Computed values

[r2SCAN+rVV10 with HSE06 band edges] ThOSe(001) [P4/nmm] grown on CaSe(100) [Fm-3m], fit 2: ΔEv (ThOSe relative to CaSe) = -1.09 eV, ΔEc (ThOSe relative to CaSe) = -2.62 eV
[r²SCAN] intermetallic La5Pt2In (I4/mcm, tetragonal): total spin magnetization with SOC = 0.35 μB per formula unit
[r²SCAN] Zr5ZnPb3 (P63/mcm): N(E) within ~0.4 eV of EF = 0.660 states/eV per atom
[Boltzmann equation in r2SCAN+rVV10] BiInS4 (bismuth indium sulfide) (P2/m, monoclinic): off-diagonal share of the lattice thermal conductivity at room temperature from r2SCAN Boltzmann transport = 4.00 %, mean fractional phonon linewidth at room temperature from r²SCAN Boltzmann transport calculations = 3.20 %
[r²SCAN] intermetallic Au8Ga (Immm, orthorhombic): principal component of the electric field gradient at the gallium site = 0.39 ×10²¹ V/m², quadrupole asymmetry parameter for gallium = 0.75, modulus of the gallium nuclear quadrupole coupling e²Qq/h = 1.62 MHz, highest ν_NQR(Ga) = 0.883 MHz
[r2SCAN+U+rVV10 and HSE06] CrOF (Cmcm, orthorhombic): low-frequency dielectric constant = 6.1
[r²SCAN] Hf4CoSi (P4/mcc): formation enthalpy = -0.45 eV per atom
[HSE06] Rb2SnAs2 (rubidium tin arsenide) (Ibam, orthorhombic): clamped-ion dielectric permittivity ε(∞) = 5.72, refractive index = 2.39, birefringence magnitude = 0.559, sub-bandgap reflectance = 0.168, αe = 26.2 Å³ per formula unit
[r²SCAN] PbAgSbS3 (P21/c, monoclinic): DOS effective mass md* of the conduction band = 0.92 m_e, effective density of states at the conduction band edge at room temperature = 2.2e+19 cm^-3, ΔE to next CB = 0.00 eV, hole effective mass mh* = 1.1 m_e, hole density-of-states effective mass = 1.8 m_e, VB effective density of states at room temperature = 6e+19 cm^-3
[r²SCAN] Pu6P5Cl (C2/m, monoclinic): density of electronic states at εF = 0.86 per eV per atom
[r2SCAN+rVV10] C10H12BrNO2 (P21, monoclinic): VB1–VB2 splitting = 0.00 eV
[r2SCAN+rVV10 with HSE06 band edges] Fm-3m HfO2(110) on F-43m InAs(110): ΔEv (HfO2 relative to InAs) = -2.71 eV, ΔEc (HfO2 relative to InAs) = 2.43 eV
[r2SCAN+rVV10] SbSe3 (C2, monoclinic): volumetric mass density = 5.69 g/cm3, decomposition energy ΔEd (compound minus competing phases) = 76 meV/atom, cohesive energy = 2.83 eV per atom
[Ziman's formula (on r2SCAN's electron-phonon coupling, with PBEsol's spin-orbit correction)] intermetallic PaPdGa5 (P4/mmm, tetragonal): d ln ρe-ph/dT at room temperature (r2SCAN, SOC-corrected where applicable) = 0.351 % per K
[HSE06] Ti3VSi4 (titanium vanadium silicide) (Pmmm, orthorhombic): formation enthalpy = -0.52 eV per atom
[r²SCAN] molybdenum dinitride (P-6m2, hexagonal), under 10 GPa pressure: lowest zone-center optical phonon frequency (negative if imaginary) = 593.6 cm^-1, isotropic average of the lattice thermal conductivity tensor at room temperature = 185.8 W m-1 K-1, phonon thermal conductivity κph in the plane normal to c at room temperature = 171.6 W m-1 K-1, c-axis lattice thermal conductivity at room temperature = 214.2 W m-1 K-1, average lattice thermal conductivity of the isotopically pure crystal at room temperature = 265.9 W m-1 K-1
[r2SCAN with HSE06 band edges] magnesium metaphosphate (C2/c, monoclinic), lithium at the magnesium position, on the 4c site with fractional coordinates (0.25, 0.25, 0) (remark: further charges may be stable): (0/-) level relative to the valence band maximum = 2.05 eV, (0/-) level's depth below the conduction band minimum = 5.69 eV
[PBEsol] intermetallic CoPt2Fe (P4/mmm, tetragonal) (remark: doubtful): MAE (positive for easy axis) = 0.902 meV/atom, MAE per unit volume (positive for easy-axis anisotropy) = 10.97 MJ/m³
[revTPSS] chalcopyrite CuGaS2 (I-42d): lattice parameter a = 5.333 Å, cell parameter along the c axis = 10.549 Å; vs measured: a = 5.351, c = 10.484 Å (chalcopyrite, single crystal, X-ray diffraction)
[HSE06] GaSb (Fm-3m) (remark: doubtful: it includes the strain energy of another functional's geometry): formation enthalpy = 0.06 eV per atom; vs measured: GaSb (F-43m): formation enthalpy -41.8 kJ/mol (298 K)
[r²SCAN] intermetallic MgAg3Au2 (Cmmm, orthorhombic): mean atoms-in-molecules (AIM) basin volume for Mg = 5.8 Å³, mean atoms-in-molecules (AIM) basin volume for Ag = 18.2 Å³, mean atoms-in-molecules (AIM) basin volume for Au = 21.9 Å³
[r2SCAN+rVV10] BaCaHgSb2 (barium calcium mercury antimonide) (Cmc21, orthorhombic): effective mass of electrons = 0.29 m_e
[PBEsol] CaPtH4 (calcium platinum hydride) (Immm, orthorhombic): average volume per atom = 10.3 Å3/atom
[r2SCAN+U] Sr2CuNpO6 (strontium copper neptunium oxide) (C2/m, monoclinic): total magnetic moment per atom = 0.00 Bohr magnetons per atom
[r²SCAN] La4CoGa (C2/c): μ_Co = 0.83 μ_B, μ_Ga = -0.03 μ_B
[r2SCAN+rVV10] indium(III) chloride (C2/m, monoclinic): first-order pressure coefficient of the electronic gap = -36.3 meV/GPa, calculated hydrostatic deformation potential of the gap (dE_g/dlnV) = 0.57 eV, calculated slope of the minimum direct gap vs. ln(V/V0) = 1.09 eV, bulk modulus under hydrostatic loading = 15.7 GPa
[HSE06] K2Sn2O3 (potassium tin oxide) (Pmmn, orthorhombic): calculated Eg (direct) = 1.76 eV
[r²SCAN] ScVO8Se2 (P21/c, monoclinic): low-frequency dielectric constant = 12.3
[r²SCAN] La2Zn2N3 (lanthanum zinc nitride) (C2/m, monoclinic): per-atom electron population of the occupied N(2p) states = 4.2, centre of gravity of the occupied N 2p states with respect to the Fermi energy = -2.47 eV
[r2SCAN+U+rVV10] AuCrI4 (C2/c): convex hull distance ΔE_hull = 92 meV/atom, volumetric mass density = 5.28 g/cm3, ΔEf with SOC = -0.273 eV per atom
[r2SCAN+rVV10] Nb2Cs5S4Cl9 (Immm, orthorhombic), T = 300 K: κph = 0.66 W m-1 K-1, lattice thermal conductivity without isotope scattering = 0.66 W m-1 K-1, phonon thermal conductivity for a grain size of 100 nm = 0.54 W m-1 K-1, lattice thermal diffusivity = 0.51 mm²/s, CV = 1.28 MJ/(m³ K), heat-capacity-weighted anharmonic phonon linewidth as a percentage of frequency = 3.9
[r2SCAN+rVV10] neptunium tribromide (P63/m, hexagonal): absolute local spin moment on Np including SOC = 3.69 μ_B